orthorhombic Mg6Ag2Ga [Immm, orthorhombic] by r2SCAN -> spectral reflectance R(λ) at 450 nm 83 %, spectral reflectance R(λ) at 550 nm 84 %, spectral reflectance R(λ) at 633 nm 83 %, spectral reflectance R(λ) at 650 nm 83 %
Sr3Mg11 [Immm] by r2SCAN -> spectral reflectance R(λ) at 450 nm 75 %, spectral reflectance R(λ) at 550 nm 75 %, spectral reflectance R(λ) at 633 nm 75 %, spectral reflectance R(λ) at 650 nm 76 %
monoclinic NiRuP4 [P2/m, monoclinic] by r2SCAN -> spectral reflectance R(λ) at 450 nm 50 %, spectral reflectance R(λ) at 550 nm 48 %, spectral reflectance R(λ) at 633 nm 45 %, spectral reflectance R(λ) at 650 nm 44 %
tetragonal Mg3Pd12Zn [P4/mmm, tetragonal] by r2SCAN -> spectral reflectance R(λ) at 450 nm 62 %, spectral reflectance R(λ) at 550 nm 59 %, spectral reflectance R(λ) at 633 nm 58 %, spectral reflectance R(λ) at 650 nm 59 %
Sc2MgIn3 [Cmmm] by r2SCAN -> spectral reflectance R(λ) at 450 nm 56 %, spectral reflectance R(λ) at 550 nm 58 %, spectral reflectance R(λ) at 633 nm 54 %, spectral reflectance R(λ) at 650 nm 54 %
cubic NbNiSn [F-43m, cubic] by r2SCAN -> spectral reflectance R(λ) at 450 nm 55 %, spectral reflectance R(λ) at 550 nm 61 %, spectral reflectance R(λ) at 633 nm 53 %, spectral reflectance R(λ) at 650 nm 51 %
CsHg2 [Imma] by r2SCAN -> spectral reflectance R(λ) at 450 nm 34 %, spectral reflectance R(λ) at 550 nm 21 %, spectral reflectance R(λ) at 633 nm 18 %, spectral reflectance R(λ) at 650 nm 18 %
hexagonal Te2Se [P6_3/mmc, hexagonal] by r2SCAN+rVV10 -> spectral reflectance R(λ) at 450 nm 78 %, spectral reflectance R(λ) at 550 nm 81 %, spectral reflectance R(λ) at 633 nm 82 %, spectral reflectance R(λ) at 650 nm 82 %
cubic Mg4Co7Sb6 [Im-3m, cubic] by r2SCAN -> spectral reflectance R(λ) at 450 nm 48 %, spectral reflectance R(λ) at 550 nm 49 %, spectral reflectance R(λ) at 633 nm 52 %, spectral reflectance R(λ) at 650 nm 53 %
orthorhombic ScMgB4 [Immm, orthorhombic] by r2SCAN -> spectral reflectance R(λ) at 450 nm 41 %, spectral reflectance R(λ) at 550 nm 41 %, spectral reflectance R(λ) at 633 nm 47 %, spectral reflectance R(λ) at 650 nm 47 %
Ca2Ag4InAl3 [P-4m2] by r2SCAN -> spectral reflectance R(λ) at 450 nm 63 %, spectral reflectance R(λ) at 550 nm 75 %, spectral reflectance R(λ) at 633 nm 72 %, spectral reflectance R(λ) at 650 nm 71 %
rhombohedral Sb4Te3 [R-3m, rhombohedral] by r2SCAN+rVV10 -> spectral reflectance R(λ) at 450 nm 75 %, spectral reflectance R(λ) at 550 nm 71 %, spectral reflectance R(λ) at 633 nm 72 %, spectral reflectance R(λ) at 650 nm 72 %
orthorhombic Sc6AuC4 [Cmcm, orthorhombic] by r2SCAN -> spectral reflectance R(λ) at 450 nm 43 %, spectral reflectance R(λ) at 550 nm 45 %, spectral reflectance R(λ) at 633 nm 46 %, spectral reflectance R(λ) at 650 nm 47 %
monoclinic Y6As5F [C2/m, monoclinic] by r2SCAN -> spectral reflectance R(λ) at 450 nm 32 %, spectral reflectance R(λ) at 550 nm 33 %, spectral reflectance R(λ) at 633 nm 27 %, spectral reflectance R(λ) at 650 nm 25 %
trigonal Pd3AuSn2 [P-3m1, trigonal] by r2SCAN -> spectral reflectance R(λ) at 450 nm 46 %, spectral reflectance R(λ) at 550 nm 55 %, spectral reflectance R(λ) at 633 nm 60 %, spectral reflectance R(λ) at 650 nm 63 %
CoNi2B [Cmcm] by r2SCAN -> spectral reflectance R(λ) at 450 nm 51 %, spectral reflectance R(λ) at 550 nm 56 %, spectral reflectance R(λ) at 633 nm 63 %, spectral reflectance R(λ) at 650 nm 64 %